Calculated properties

Co2MnS4 in Fd-3m, at 300 K | r²SCAN | 100 × F_cubic/F_harmonic at classical thermal displacements: 16 | percent of heat-carrying phonon scattering due to four-phonon processes: 4 | percentage of lattice thermal conductivity from wave-like tunnelling: 2
orthorhombic Pd3AgS in Pma2 | r²SCAN | reflectivity at 450 nm: 41 % | reflectivity at 550 nm: 43 % | reflectivity at 633 nm: 45 % | reflectivity at 650 nm: 46 %
monoclinic La2Ti4O11 in C2/c, absolute temperature 600 K | r²SCAN | phonon frequency at 50% of cumulative κ_lat (grain size 100 nm): 58 cm-1 | phonon frequency at 90% of cumulative κ_lat (grain size 100 nm): 336 cm-1
hexagonal Nb2RuAl3 in P63/mmc | PBEsol | a: 5.162 Å | c: 7.929 Å | crystal density: 6.676 g/cm^3 | ⟨d_NN⟩: 2.605 Å
orthorhombic Cs2Li3GaO4 in Ibam | r²SCAN | E_form: -1.92 eV atom⁻¹
AgI(110) (F-43m)/CdTe(110) (F-43m) stack | r2SCAN+rVV10 | interfacial separation energy per unit area: 0.55 J m⁻² | shortest interatomic distance across the interface: 2.72 Å | interface dipole Δ: 0.39 eV
ThGe(100) (Fm-3m) deposited on TiO2(100) (P42/mnm) | r2SCAN+rVV10 with HSE06 band edges (remark: this method failed a lab check: a barrier's change between two metals on one substrate) | Schottky barrier height for electrons: 0.469 eV | Schottky barrier height for holes: 2.91 eV
V2S3O9 in P1 | PBE+U | total magnetic moment per atom: 0.00 μB/atom
monoclinic ScOF, (0 1 0) surface, thickness t = 5.1 Å | HSE03 | E_vac − E_CBM: 1.25 eV
tetragonal VTe4 in P4/mcc | r2SCAN+rVV10 | volume: 29.5 Å^3/atom
cubic VRh3 in Pm-3m | r²SCAN | Eliashberg coupling constant λ: 0.29 | proportion of the total e-ph coupling strength λ carried by the three lowest-lying branches: 27 % | superconducting T_c: 0.00 K | T_c (anisotropic): 0.00 K | Sommerfeld constant γ including the electron-phonon factor (1 + λ): 6.1 mJ/(K² mol of formula units) | D(E_F) including both spins: 0.50 per eV per atom
cubic AlTa4Te4Se4 in F-43m | r2SCAN+rVV10 | total magnetic moment per atom: 0.07 μB/atom